Simulation summary

According to HSE06, the barium magnesium oxide BaMgO₂ (space group P3₁21) has a unit-cell volume (12 atoms) of 202.8 Å³ and a volume per atom of 16.90 Å³.
According to r2SCAN+rVV10, AgMoPO₄F₂ (space group I-4) has a unit-cell volume (Z = 8) of 1031 Å³ and a volume per atom of 14.32 Å³.
At the SevenNet-l3i5 (machine-learned potential) level, KBa₂SbO (space group C2/m) shows a volume of the conventional unit cell (10 atoms) of 316.4 Å³.
According to r²SCAN, intermetallic Pd₃PtCu₂ (space group Cmmm) has a volume of the conventional unit cell of 167.4 Å³ and a number of formula units Z of 2.